DFT results

| compound | symmetry | theory | remark | result |
|---|---|---|---|---|
| hexagonal Ho2Mn12P7 (holmium manganese phosphide) | P-6 | r2SCAN | 4f moments left out | fractional change in magnetic moment per fractional change in volume 1.32; bulk modulus −V(∂P/∂V) 88.9 GPa |
| cubic intermetallic Zr6CuZn | Pm-3 | r2SCAN | - | fractional change in magnetic moment per fractional change in volume 3.41; bulk modulus −V(∂P/∂V) 102 GPa |
| monoclinic Ba3 Fe1 O9 Sb2 | C2/m | r²SCAN+U | - | fractional change in magnetic moment per fractional change in volume 0.07 |
| Mg2Rh3O8 | C2/m | r2SCAN | - | fractional change in magnetic moment per fractional change in volume 0.42; bulk modulus −V(∂P/∂V) 130 GPa |
| MnRh3In2 | P-3m1 | r2SCAN | - | fractional change in magnetic moment per fractional change in volume 0.21; bulk modulus −V(∂P/∂V) 173 GPa |
| hexagonal VS2 (vanadium sulfide) | P63mc | r²SCAN+rVV10 | - | fractional change in magnetic moment per fractional change in volume 0.56; bulk modulus −V(∂P/∂V) 35.7 GPa |
| tetragonal Ca2RhN2 (calcium rhodium nitride) | I4/mmm | r2SCAN | - | fractional change in magnetic moment per fractional change in volume -0.51; bulk modulus −V(∂P/∂V) 89.3 GPa |
| triclinic NaMn5S8 (sodium manganese sulfide) | P1 | r2SCAN | - | fractional change in magnetic moment per fractional change in volume 0.24; bulk modulus −V(∂P/∂V) 33.8 GPa |
| tetragonal Ba2 Ge1 Ir2 Si1 | P4mm | r²SCAN+rVV10 | - | fractional change in magnetic moment per fractional change in volume -2.40; bulk modulus −V(∂P/∂V) 25.1 GPa |
| orthorhombic CuNiPdO4 (copper nickel palladium oxide) | Imma | r²SCAN+U | - | fractional change in magnetic moment per fractional change in volume 1.05; bulk modulus −V(∂P/∂V) 164 GPa |
| rhombohedral AgNi6S8 (silver nickel sulfide) | R-3 | r2SCAN | - | fractional change in magnetic moment per fractional change in volume 1.81; bulk modulus −V(∂P/∂V) 54.9 GPa |
| orthorhombic intermetallic Sc2Mg5Zr | Amm2 | r2SCAN | - | fractional change in magnetic moment per fractional change in volume 2.61; bulk modulus −V(∂P/∂V) 52.8 GPa |
| rhombohedral Mg2Co3P (magnesium cobalt phosphide) | R-3m | r2SCAN | - | fractional change in magnetic moment per fractional change in volume 1.22; bulk modulus −V(∂P/∂V) 146 GPa |
| CePd2Ge | Pnma | r2SCAN | - | fractional change in magnetic moment per fractional change in volume 0.88; bulk modulus −V(∂P/∂V) 105 GPa |
| tetragonal intermetallic Ti2VRh | P4/mmm | r2SCAN | - | fractional change in magnetic moment per fractional change in volume 2.96; bulk modulus −V(∂P/∂V) 157 GPa |
| tetragonal intermetallic Rh3Cu4 | I4/mmm | r2SCAN | - | fractional change in magnetic moment per fractional change in volume 2.74; bulk modulus −V(∂P/∂V) 198 GPa |
| cubic intermetallic HfNi4Rh | F-43m | r2SCAN | - | fractional change in magnetic moment per fractional change in volume 1.89; bulk modulus −V(∂P/∂V) 218 GPa |
| tetragonal CeCo2Si2 (cerium cobalt silicide) | I4/mmm | r2SCAN | - | fractional change in magnetic moment per fractional change in volume 2.69; bulk modulus −V(∂P/∂V) 128 GPa |
| monoclinic intermetallic IrPd2Pt6 | C2/m | r2SCAN | - | fractional change in magnetic moment per fractional change in volume 31.9; bulk modulus −V(∂P/∂V) 250 GPa |
| Sc5Co4Au | P4/mmm | r2SCAN | - | fractional change in magnetic moment per fractional change in volume 1.80; bulk modulus −V(∂P/∂V) 103 GPa |
| ScFe4Al8 | I4/mmm | r2SCAN | - | fractional change in magnetic moment per fractional change in volume 1.60; bulk modulus −V(∂P/∂V) 121 GPa |
| hexagonal Ca6GaSb2 (calcium gallium antimonide) | P-62m | r²SCAN+rVV10 | - | fractional change in magnetic moment per fractional change in volume -0.01; bulk modulus −V(∂P/∂V) 37.8 GPa |
| MnFe2 | I4/mmm | r2SCAN | - | fractional change in magnetic moment per fractional change in volume 0.91; bulk modulus −V(∂P/∂V) 113 GPa |
| tetragonal intermetallic VPd15Sn4 | P4/mmm | r2SCAN | - | fractional change in magnetic moment per fractional change in volume 1.51; bulk modulus −V(∂P/∂V) 169 GPa |